First-principles data

trigonal Pb5SnS5Se (space group No. 156), +3.6% biaxial strain in the (0001) plane / GGA-PBEsol / volume 26.5 Å³/atom
tetragonal CaBiO2I (space group No. 107) / GGA-PBEsol / formation energy -1.95 eV/atom
tetragonal YRu2As2 (space group No. 139) / r²SCAN / colour CIELAB (L*) 72 / colour CIELAB (a*) 5 / colour CIELAB (b*) -1 / colour CIELAB (C*) 5
LiNbO3-type ZnTiO3 (space group No. 161), +3.6% uniaxial strain along [0001] / HSE06+BSE / binding energy of the lowest direct exciton 0.519 eV / energy of the lowest bright exciton 4.218 eV / refractive index at 589 nm with excitons 2.409
tetragonal MgBeSn2P4 (space group No. 82), substitutional Fe impurity at the Sn site (Fe_Sn), site 2b at 0 0 0.5 / r²SCAN with HSE06 band edges / zero phonon line (electron capture at charge 0) 1.24 eV / relaxation energy (electron capture at charge 0) 0.18 eV / mean phonon energy (electron capture at charge 0) 37 meV / lower bound on the Huang Rhys factor (electron capture at charge 0) 5.0 / classical barrier to nonradiative capture (electron capture at charge 0) 1.53 eV / emission peak if radiative (electron capture at charge 0) 1.06 eV
monoclinic Rb2CeI6 (space group No. 14) / r²SCAN+rVV10 / energy above hull 20 meV/atom / cohesive energy 3.16 eV/atom / density 4.44 g/cm³ / formation energy with spin-orbit coupling -1.514 eV/atom
tetragonal Ru2CuAl (space group No. 123) / LDA / elastic Debye temperature 485.8 K
Ga3PAs2 (space group P3m1) / GGA-PBEsol / volume 21.8 Å³/atom
zinc blende GaAs, Be–O defect pair (Be_Ga–O_As) / HSE (remark: shallow levels aren't counted) / highest stable charge 0 e
monoclinic SrCu2NiF8 (space group No. 10) / PBEsol+DMFT (remark: not the ground state) / largest lasting moment of a d shell in the paramagnet 1.921 μB / largest instantaneous moment of a d shell 1.941 μB
Ba2Se3S (space group P1) / HSE / calculated band gap 1.71 eV
monoclinic Cd4MgHgSe5Te (space group No. 8) / r²SCAN / lowest optical phonon at the zone centre (negative if imaginary) 22.12 cm⁻¹
orthorhombic MgMoO4 (space group No. 30), temperature: 300 / Boltzmann equation in PET-MAD, on a structure that the potential relaxed and DFT didn't / share of the lattice thermal conductivity that is tunnelling between modes at 300 K by the Boltzmann equation in a learned potential 71.55 % / share of the heat-carrying phonons' scattering that is by four-phonon collisions at 300 K by the Boltzmann equation in a learned potential 22.0 % / free path beyond which half of the heat is carried at 300 K by the Boltzmann equation in a learned potential 5.8 nm / lattice thermal conductivity along a at 300 K by the Boltzmann equation in a learned potential 0.81 W/(m K) / lattice thermal conductivity along b at 300 K by the Boltzmann equation in a learned potential 0.89 W/(m K) / lattice thermal conductivity along c at 300 K by the Boltzmann equation in a learned potential 0.83 W/(m K)
β-V2H (space group No. 12) / r²SCAN / absorption of a small sphere in water (400 to 700 nm) 10 μm²/μm³ / absorption of a small sphere in water (700 to 1350 nm) 4.7 μm²/μm³
C24H30N2O6 (space group P1) / r²SCAN+rVV10 / electrons per atom (filled shells, N 2p) 3.6 / band centre from the valence band top (filled shells, N 2p) -4.38 eV
monoclinic Sc5Rh (space group No. 12) / r²SCAN / states at the Fermi level per eV per atom of its element (Sc 3d) 0.74 / states at the Fermi level per eV per atom of its element (Rh 4d) 0.20
corundum (Al2O3), Si–H defect pair (Si_Al–H_i) / r²SCAN / metastable transition level above valence band (+2/+1) 4.70 eV / metastable transition level above valence band (+1/0) 3.61 eV
monoclinic LiPu4O12 (space group No. 12) / r²SCAN / net spin moment (with spin-orbit coupling) 8.49 μB per formula unit
rhombohedral Y4Pt3Ag (space group No. 166) / r²SCAN / states at the Fermi level 0.58 per eV per atom
glassy Bi0.58Ti0.19Te0.23Ox / r²SCAN+rVV10 (remark: a learned potential made the glass) / density 7.178 g/cm³ / Young's modulus 51.773 GPa / mean coordination of the cations 5.137 / mean bond length 2.189 Å / formation energy -1.697 eV/atom
monoclinic KOH (space group No. 14), (1 1 -2) face, terminated by H over O / r²SCAN / outer atoms move out from slab middle (H) 0.30 Å
Ti5Si3 on diamond(110) / r²SCAN with HSE06 band edges (remark: this method failed its lab check) / electron barrier 4.49 eV / hole barrier 0.81 eV
monoclinic ordered Cd0.6Hg0.4Se0.6Te0.4 (space group No. 8) / N12 / formation energy -0.34 eV/atom
triclinic Na6Cu9(PO4)8 (space group No. 2) / r²SCAN+U / mean Bader charge (Na) 0.90 e / mean Bader charge (Cu) 1.29 e / mean Bader charge (P) 3.87 e / mean Bader charge (O) -1.50 e
tetragonal Ga4BAs5 (space group No. 119), -1% uniaxial strain along [100] / HSE (remark: without LO-TO splitting) / highest zone-center phonon frequency 591 cm-1
Th2(BO4)(PO4) (space group P21/c) / r²SCAN / bulk modulus 149 GPa
Ca3LaIr (space group C2/m), (001) surface, ending in Ca over La / r²SCAN / outer atoms move out from slab middle (Ca) 0.12 Å
trigonal TaCrC (space group No. 156) / OFR2 / density of states within about 0.2 eV of the Fermi level 0.448 states/eV per atom / mean Fermi velocity 3.804 10⁵ m/s
rhombohedral ordered PbSi0.25Ge0.75 (space group No. 160) / r²SCAN+rVV10 / density of states within about 0.2 eV of the Fermi level 0.360 states/eV per atom
tetragonal LaMnSiN (space group No. 129), -2.4% uniaxial strain along [001] / LDA / volume 14.7 Å³/atom
monoclinic Y4Ga2Si5 (space group No. 10) / r²SCAN / electrons per atom (filled shells, Si 3p) 2.8 / band centre from the Fermi level (filled shells, Si 3p) -3.23 eV
rhombohedral B6P (space group No. 166), substitutional N impurity at the P site (N_P) / r²SCAN with HSE06 band edges / emission width at 300 K (hole capture at charge -1) 0.45 eV